First-principles data

Task: estimate the DFT-r2SCAN result for ScMgRuH6 (space group F-43m).
Answer: mean atomic volume 8.2 Å³/atom

Q: What does DFT-r2SCAN give for Ga2Al2Sn (space group I4/mmm)?
A: The occupation n_4s per Ga atom is 1.1, the centre of gravity of the occupied Ga 4s states with respect to the Fermi energy is -6.79 eV, the occupation n_4p per Ga atom is 2.3, the centre of gravity of the occupied Ga 4p states with respect to the Fermi energy is -3.83 eV, the occupation n_3p per Al atom is 1.9 and the centre of gravity of the occupied Al 3p states with respect to the Fermi energy is -4.46 eV.

Q: What does DFT-r2SCAN give for Hf5Mn4In (space group P4/mmm)?
A: The slope of ln(magnetic moment) vs. ln(volume) is 1.38 and the bulk modulus B is 116 GPa.

Q: What does r2SCAN+U give for SrCo2(AsO4)2 (space group P-1)?
A: The formation enthalpy is -1.84 eV/atom.